Simulation summary

behierite (TaBO4) | r2SCAN | unit cell volume 212.4 Å³ | number of formula units Z 4
Cd2YAg (Imm2) | OFR2 | volume of the unit cell (8 atoms) 168.0 Å³
CaYS2 (R-3m) | rev-vdW-DF2 | cell volume V (hexagonal axes, Z = 3) 259.3 Å³
CsLiMnTe2 (I-4m2) | LC-ωPBE (remark: not the ground state) | volume of the unit cell 324.6 Å³ | number of formula units Z 2
RbZnAs (P4/nmm) | r2SCAN | unit-cell volume (6 atoms) 157.9 Å³ | volume per atom 26.31 Å³
GeP2N4 (Pna2_1) | r2SCAN+rVV10 | unit cell volume (28 atoms) 337.7 Å³
SrCu2SiS4 (I-4) | PET-OMat-S (machine-learned potential) | cell volume 344.7 Å³ | number of atoms in the cell 16
AlB2-type TiB2 (P6/mmm) | PBE | volume of the conventional unit cell (Z = 1) 25.70 Å³
SrMgSe2 (R-3m) | PBEsol+D3 | unit cell volume (hexagonal axes, 12 atoms) 295.2 Å³
cubic GeTe (Fm-3m) | RPBE | cell volume V (8 atoms) 224.0 Å³
NbSiC2 (R3m) | PET-OMAD-S (machine-learned potential) | cell volume (hexagonal axes, Z = 3) 146.0 Å³
Nb3Se5Cl7 (P2_1/m) | optB86b-vdW | unit cell volume (Z = 2) 740.7 Å³ | volume per atom 24.69 Å³
Ga2AlPAs2 (Pm) | SevenNet-0 (machine-learned potential) | volume of the conventional unit cell 271.9 Å³ | number of formula units Z 2 | volume per atom 22.66 Å³
In7AlAs3Sb5 (P3m1) | PBEsol | cell volume (16 atoms) 503.3 Å³ | volume per atom 31.45 Å³
CoZnB (Cmcm) | r2SCAN | volume of the conventional unit cell (12 atoms) 117.5 Å³
NbRuSi2 (P4/nmm) | HSE12s | unit cell volume 117.7 Å³ | number of formula units Z 2
BaEuGa4O8 (Imm2) | r2SCAN | conventional cell volume 408.0 Å³ | number of formula units Z 2 | volume per atom 14.57 Å³
MgHgCd2Te4 (Cm) | HSE06 | unit cell volume (16 atoms) 559.5 Å³
IrRh (R-3m) | PBEsol | conventional cell volume (hexagonal axes) 82.61 Å³ | number of formula units Z 3
GaSnS3 (P-3m1) | HSE06+D3 | unit-cell volume 214.2 Å³ | number of atoms in the cell 10 | volume per atom 21.42 Å³
AuCu2 (P-3m1) | PBEsol | conventional cell volume (3 atoms) 40.80 Å³
PdGaS3 (C2/m) | r2SCAN+rVV10 | conventional cell volume (Z = 4) 440.4 Å³ | volume per atom 22.02 Å³
ScHf3C2Te2 (P3m1) | vdW-DF-cx | unit cell volume (Z = 1) 140.1 Å³ | volume per atom 17.52 Å³
Ba2AgAuO4 (C2/m) | PBEsol | cell volume V (16 atoms) 279.8 Å³